Q: What does DFT (r2SCAN) give for monoclinic ScHfTi₂N₄ [P2/m]?
A: The formation energy relative to the convex hull is 34 meV atom⁻¹, the cohesive energy is 6.86 eV atom⁻¹, the total density of states (TDOS) at EF is 0.38 per eV per atom, the Sommerfeld parameter γ from the bare DOS at EF is 7.12 mJ/(mol K²), the theoretical density is 7.45 g/cc and the SOC-corrected formation energy is -1.992 eV atom⁻¹.

Task: estimate the DFT (r2SCAN) result for orthorhombic Au₅Sb [Cmmm].
Answer: formation energy relative to the convex hull 102 meV atom⁻¹, cohesive energy 3.19 eV atom⁻¹, total density of states (TDOS) at EF 0.32 per eV per atom, Sommerfeld parameter γ from the bare DOS at EF 4.56 mJ/(mol K²), theoretical density 16.3 g/cc and SOC-corrected formation energy 0.100 eV atom⁻¹

Task: estimate the DFT (r2SCAN) result for orthorhombic CaAg₃Al₂ [Cmmm].
Answer: formation energy relative to the convex hull 0.0 meV atom⁻¹, cohesive energy 3.25 eV atom⁻¹, total density of states (TDOS) at EF 0.32 per eV per atom, Sommerfeld parameter γ from the bare DOS at EF 4.50 mJ/(mol K²) and theoretical density 5.92 g/cc

Q: What does r2SCAN+U give for LaCoRuO6 [P312]?
A: The formation energy relative to the convex hull is 39 meV atom⁻¹, the total density of states (TDOS) at EF is 0.42 per eV per atom, the Sommerfeld parameter γ from the bare DOS at EF is 8.82 mJ/(mol K²) and the theoretical density is 5.81 g/cc.

Task: estimate the r2SCAN+rVV10 result for Tl3NpGe2Se6 [C2/m].
Answer: formation energy relative to the convex hull 82 meV atom⁻¹, cohesive energy 3.66 eV atom⁻¹, total density of states (TDOS) at EF 0.46 per eV per atom, Sommerfeld parameter γ from the bare DOS at EF 13.0 mJ/(mol K²), theoretical density 7.54 g/cc and SOC-corrected formation energy -0.604 eV atom⁻¹

Task: estimate the DFT (r2SCAN) result for tetragonal Y₃TiPt₁₂ [P4/mmm].
Answer: formation energy relative to the convex hull 2 meV atom⁻¹, cohesive energy 6.35 eV atom⁻¹, total density of states (TDOS) at EF 0.59 per eV per atom, Sommerfeld parameter γ from the bare DOS at EF 22.2 mJ/(mol K²), theoretical density 16.57 g/cc and SOC-corrected formation energy -0.988 eV atom⁻¹

Task: estimate the DFT (r2SCAN) result for tetragonal Co₈Cu [I4/mmm].
Answer: formation energy relative to the convex hull 53 meV atom⁻¹, cohesive energy 4.58 eV atom⁻¹, total density of states (TDOS) at EF 0.62 per eV per atom, Sommerfeld parameter γ from the bare DOS at EF 13.05 mJ/(mol K²) and theoretical density 9.06 g/cc

Task: estimate the DFT (r2SCAN) result for trigonal YSc₃C₂Se₂ [P3m1].
Answer: formation energy relative to the convex hull 28 meV atom⁻¹, cohesive energy 5.93 eV atom⁻¹, total density of states (TDOS) at EF 0.03 per eV per atom, Sommerfeld parameter γ from the bare DOS at EF 0.64 mJ/(mol K²) and theoretical density 4.86 g/cc

Q: What does DFT (r2SCAN) give for Ta6NbMo2 [C2/m]?
A: The formation energy relative to the convex hull is 17 meV atom⁻¹, the cohesive energy is 7.36 eV atom⁻¹, the total density of states (TDOS) at EF is 0.97 per eV per atom, the Sommerfeld parameter γ from the bare DOS at EF is 20.52 mJ/(mol K²), the theoretical density is 14.47 g/cc and the SOC-corrected formation energy is -0.099 eV atom⁻¹.

Q: What does DFT (r2SCAN) give for orthorhombic V₁₂NiAl₃ [Pmmm]?
A: The formation energy relative to the convex hull is 80 meV atom⁻¹, the cohesive energy is 4.64 eV atom⁻¹, the total density of states (TDOS) at EF is 1.19 per eV per atom, the Sommerfeld parameter γ from the bare DOS at EF is 45.0 mJ/(mol K²) and the theoretical density is 5.84 g/cc.

Q: What does r2SCAN+rVV10 give for tetragonal Ba₂Pd₄Bi₃As [P4̄m2]?
A: The formation energy relative to the convex hull is 36 meV atom⁻¹, the cohesive energy is 4.00 eV atom⁻¹, the total density of states (TDOS) at EF is 0.54 per eV per atom, the Sommerfeld parameter γ from the bare DOS at EF is 12.8 mJ/(mol K²), the theoretical density is 9.37 g/cc and the SOC-corrected formation energy is -0.685 eV atom⁻¹.

Task: estimate the DFT (r2SCAN) result for tetragonal Mg₃In₂Bi [P4/mmm].
Answer: formation energy relative to the convex hull 110 meV atom⁻¹, cohesive energy 2.13 eV atom⁻¹, total density of states (TDOS) at EF 0.39 per eV per atom, Sommerfeld parameter γ from the bare DOS at EF 5.58 mJ/(mol K²), theoretical density 5.86 g/cc and SOC-corrected formation energy -0.086 eV atom⁻¹

Task: estimate the DFT (r2SCAN) result for orthorhombic WPd₄Cu [Pmmm].
Answer: formation energy relative to the convex hull 43 meV atom⁻¹, cohesive energy 4.77 eV atom⁻¹, total density of states (TDOS) at EF 0.52 per eV per atom, Sommerfeld parameter γ from the bare DOS at EF 7.32 mJ/(mol K²), theoretical density 12.91 g/cc and SOC-corrected formation energy -0.051 eV atom⁻¹

Q: What does DFT (r2SCAN) give for hexagonal Ca₃AgAl₃Sn₂ [P6̄2m]?
A: The formation energy relative to the convex hull is 12 meV atom⁻¹, the cohesive energy is 3.42 eV atom⁻¹, the total density of states (TDOS) at EF is 0.22 per eV per atom, the Sommerfeld parameter γ from the bare DOS at EF is 4.77 mJ/(mol K²), the theoretical density is 4.31 g/cc and the SOC-corrected formation energy is -0.491 eV atom⁻¹.

Task: estimate the DFT (r2SCAN) result for hexagonal Y₅Pb₃ [P6₃/mcm].
Answer: formation energy relative to the convex hull 0.0 meV atom⁻¹, cohesive energy 4.38 eV atom⁻¹, total density of states (TDOS) at EF 0.50 per eV per atom, Sommerfeld parameter γ from the bare DOS at EF 9.44 mJ/(mol K²), theoretical density 7.52 g/cc and SOC-corrected formation energy -0.760 eV atom⁻¹
As measured, it has a formation enthalpy of -535.2 kJ/mol (direct isoperibol calorimetry).

Task: estimate the DFT (r2SCAN) result for MgIr2Sn [Fm-3m].
Answer: formation energy relative to the convex hull 18 meV atom⁻¹, cohesive energy 5.17 eV atom⁻¹, total density of states (TDOS) at EF 0.41 per eV per atom, Sommerfeld parameter γ from the bare DOS at EF 3.88 mJ/(mol K²), theoretical density 13.96 g/cc and SOC-corrected formation energy -0.336 eV atom⁻¹